{"compound": "cubic rhodium aluminide", "space_group": "P213", "method": "r2SCAN meta-GGA", "unit cell volume [Å³]": 109.8, "number of formula units Z": 4, "volume per atom [Å³]": 13.73}
{"compound": "tetragonal AgLaY4", "space_group": "P4/mmm", "method": "HSEsol+SOC", "unit cell volume [Å³]": 182.4, "number of formula units Z": 1}